When Ge2Pt7Sc (I4/mmm) is calculated with r²SCAN, the abs(CQ) for Ge is 2.88 MHz and the highest Ge NQR frequency is 0.480 MHz.

We ran r²SCAN on GeLa2Pd4Sb3 (P-4m2) and found that its abs(CQ) for Ge is 49.1 MHz and its highest Ge NQR frequency is 8.19 MHz.

We ran r²SCAN+rVV10 on F16H4Sb2Zn (P-1) and found that its abs(CQ) for Sb is 150 MHz and its highest Sb NQR frequency is 42.6 MHz.

We ran r²SCAN+rVV10 on LaMnRbS3 (Cmcm) and found that its abs(CQ) for La is 49.1 MHz, its highest La NQR frequency is 10.5 MHz, its electric field gradient Vzz at Mn is -4.07 ×10²¹ V/m², its asymmetry parameter of the electric field gradient at Mn is 0.41, its abs(CQ) for Mn is 32.5 MHz and its highest Mn NQR frequency is 9.45 MHz.

We ran r²SCAN on KBeTiS3 (Cmcm) and found that its abs(CQ) for Be is 0.260 MHz, its highest Be NQR frequency is 0.138 MHz, its electric field gradient Vzz at Ti is 4.88 ×10²¹ V/m², its asymmetry parameter of the electric field gradient at Ti is 0.45, its abs(CQ) for Ti is 29.1 MHz and its highest Ti NQR frequency is 6.11 MHz.

We ran r²SCAN+rVV10 on C20H18N2O2S2 (P-1) and found that its abs(CQ) for N is 3.29 MHz, its highest N NQR frequency is 2.82 MHz, its electric field gradient Vzz at S is -22.7 ×10²¹ V/m², its asymmetry parameter of the electric field gradient at S is 0.79, its abs(CQ) for S is 38.1 MHz and its highest S NQR frequency is 21.0 MHz.